According to r²SCAN, Sc2RuCu2 [I4/mmm] has a unit cell volume (Z = 2) of 155.2 Å³.